La4Ga4SeS (C2/m) | r2SCAN | volume of the conventional unit cell 506.4 Å³ | number of formula units Z 2
TiAlC (P4/nmm) | TM | volume of the conventional unit cell 72.38 Å³ | number of formula units Z 2
Sc3SbTe3 (P2/m) | r2SCAN+rVV10 | volume of the conventional unit cell (Z = 2) 402.6 Å³ | volume per atom 28.76 Å³
1T-SnSSe | PBE+D3(BJ) | volume of the conventional unit cell (Z = 1) 71.77 Å³ | volume per atom 23.92 Å³
IrAlSi (Pbca) | r2SCAN | volume of the conventional unit cell 715.7 Å³ | number of formula units Z 16
PbBiAlTiO6 (P4/m) | PBEsol | volume of the conventional unit cell 557.6 Å³ | number of atoms in the cell 40
Sc2Hf2TaSi3 (Cmcm) | PBEsol | volume of the conventional unit cell (32 atoms) 557.8 Å³
Mg2Pt9In (P4/mmm) | r2SCAN | volume of the conventional unit cell (Z = 1) 186.0 Å³
Li5Cu2Si2 (P-3m1) | r2SCAN | volume of the conventional unit cell (9 atoms) 120.3 Å³
NiH6C4O6 (P21/c) | r2SCAN+rVV10 | volume of the conventional unit cell 289.0 Å³ | number of formula units Z 2
BaSn2Te3 (C2/m) | PET-MAD-S 1.6 (machine-learned potential) | volume of the conventional unit cell 434.0 Å³ | number of atoms in the cell 12
Mg2ZnO3 (P21/m) | r2SCAN | volume of the conventional unit cell (Z = 2) 113.0 Å³ | volume per atom 9.415 Å³
LiEuS2 (R-3m) | r2SCAN | volume of the conventional unit cell (hexagonal axes, 12 atoms) 256.9 Å³
Co2Pd2Ag5Sn3 (P3m1) | MACE-MPA-0 (machine-learned potential) | volume of the conventional unit cell 208.6 Å³ | number of formula units Z 1 | volume per atom 17.38 Å³
BiRu2AsO6 (R3) | PBEsol | volume of the conventional unit cell (hexagonal axes, Z = 3) 346.4 Å³ | volume per atom 11.55 Å³
L12 scandium trialuminide | PBE | volume of the conventional unit cell 69.20 Å³ | number of formula units Z 1
indium monophosphide | r2SCAN | volume of the conventional unit cell (8 atoms) 205.9 Å³ | volume per atom 25.74 Å³
Ba4P2IBr (P2/m) | PBEsol | volume of the conventional unit cell 302.1 Å³ | number of atoms in the cell 8
LiCdBS3 (P-6) | r2SCAN | volume of the conventional unit cell (18 atoms) 358.4 Å³
NaScPuBr6 (P-31c) | r2SCAN+U | volume of the conventional unit cell (Z = 2) 581.0 Å³ | volume per atom 32.28 Å³
GaAsO2 (P63/mmc) | r2SCAN | volume of the conventional unit cell 96.00 Å³ | number of atoms in the cell 8 | volume per atom 12.00 Å³
Cs2Mn2Ge2O7 (P-31m) | PBE+U | volume of the conventional unit cell 193.8 Å³ | number of formula units Z 1
Hf2Nb2Fe4Ge3Si4 (Cmm2) | r2SCAN | volume of the conventional unit cell (Z = 2) 475.8 Å³
dichlorine hexaoxide (Cc) | r2SCAN+D4 | volume of the conventional unit cell 505.0 Å³ | number of formula units Z 4